First-principles data

Task: estimate the r2SCAN+rVV10 result for an I4/mcm Ir3Si(001)/Pnma Sr3SiO(010) junction.
Answer: smallest cross-interface atomic separation 1.96 Å and interface dipole 2.94 eV

Q: What does r2SCAN give for AcRuSiH [No. 129]?
A: The electric field gradient V_zz at Ac is -12.9 ×10²¹ V/m², the quadrupole asymmetry parameter for actinium is 0.00, the electric field gradient V_zz at Ru is 8.58 ×10²¹ V/m², the quadrupole asymmetry parameter for ruthenium is 0.00, the Ru quadrupolar coupling magnitude is 95.4 MHz and the highest ν_NQR(Ru) is 28.6 MHz.